{"compound": "Cu2InAlTe4", "space_group": "I-4", "system": "substitutional N on the Te site (N(Te))", "method": "r2SCAN+rVV10 with HSE06 band edges", "transition level above valence band (0/-1) [eV]": 0.05, "transition level below conduction band (0/-1) [eV]": 1.50}
{"compound": "VRuCoAl", "space_group": "P4mm", "method": "hybrid DFT (HSE06)", "calculated band gap [eV]": 0.00}